formula	symmetry	system	functional	total spin magnetic moment of the cell [Bohr magnetons]	highest spin moment of any atom [Bohr magnetons]
In6ReO12	R-3	neutral O vacancy (3-fold site), 38-atom cell	r²SCAN+rVV10	3.969	1.690